post-perovskite MgGeO3 in Cmcm / r2SCAN / slope of the CB edge energy vs. temperature at room temperature in a fixed cell -0.30 meV/K / conduction band edge shift due to zero-point motion in a fixed cell -206 meV / CBM renormalization at room temperature without thermal expansion -253 meV
monoclinic GaNbO4 (gallium orthoniobate) in #13 / r2SCAN / valence band edge slope dE_v/dT at room temperature with fixed lattice parameters 0.45 meV/K / zero-point renormalization of the valence band maximum at fixed lattice parameters 308 meV / fixed-lattice ΔE_VBM(300 K) 377 meV
orthorhombic Cu2AgPS4 in #31 / r2SCAN / valence band edge slope dE_v/dT at room temperature with fixed lattice parameters -0.02 meV/K / zero-point renormalization of the valence band maximum at fixed lattice parameters 19 meV / fixed-lattice ΔE_VBM(300 K) 10 meV